Calculated properties

GGA-PBE gives Cr3Co3SiAs2 (P-62m) a calculated energy gap of 0.00 eV.

GFN1-xTB (tight binding) gives Ti₃HfCN₃ (P4mm) an elastic stiffness constant C44 of 107.0 GPa, a Poisson's ratio ν_H in the Hill approximation of 0.273, a polycrystalline P-wave velocity of 6.930 km/s, a transverse elastic wave velocity in the polycrystal of 3.873 km/s and a θ_D^el of 601.8 K.